With PBEsol, we obtain for Hf$_{2}$CrPd (space group Fm$\bar{3}$m) a ΔE$_{f}$ of -0.22 eV/atom.
With r2SCAN, we obtain for Cd4S3Te (space group Cm) a ΔE$_{f}$ of -0.73 eV/atom.
With OFR2, we obtain for ZrAg5 (space group P4/mmm) (remark: doubtful: it includes the strain energy of another functional's geometry) a ΔE$_{f}$ of 0.00 eV/atom.
With r2SCAN, we obtain for CmMnSbO (space group P4/nmm) a ΔE$_{f}$ of -1.85 eV/atom.
With PBEsol, we obtain for MgFeO$_{2}$ (space group I4$_{1}$/amd) a ΔE$_{f}$ of -1.79 eV/atom.
Calculations on ZrCu$_{3}$Zn$_{9}$ (space group C2/m) with r2SCAN yield a ΔE$_{f}$ of -0.20 eV/atom.
Calculations on La$_{2}$Ag$_{3}$Zn$_{4}$Ga (space group P$\bar{4}$m2) with r2SCAN yield a ΔE$_{f}$ of -0.31 eV/atom.
Calculations on La2MoO4(SeO3)2 (space group P-1) with r2SCAN yield a ΔE$_{f}$ of -2.31 eV/atom.